{"compound": "Mn3PdRh2Te3", "space_group": "Imm2", "method": "r2SCAN meta-GGA", "volume of the unit cell (18 atoms) [Å³]": 356.6}
{"compound": "Fe3O4", "space_group": "P2/m", "method": "r2SCAN+U", "unit cell volume (28 atoms) [Å³]": 303.8}